rev-vdW-DF2 predicts that a sheet of Ge4SSe3 (Cmc21) (2 layers) has a cleaving energy of 0.48 J/m2.
EAM (force field) predicts that Ag3Pt5 (Amm2) has a min. optical phonon freq. at Γ (imag. as negative) of 67.17 cm-1.
r2SCAN+rVV10 gives NbGa3(101) on a hexagonal BN(0001) substrate (remark: this method failed a lab check: work of separation) a work of separation of 0.349 J/m2.
PBEsol predicts that a neutral In monovacancy (V_In) (next to 1 Ag, 6 In and 5 Ni) in Ni5AgIn9 (P31m) (30-atom cell, from the pure elements) has a ΔE_f of 1.66 eV.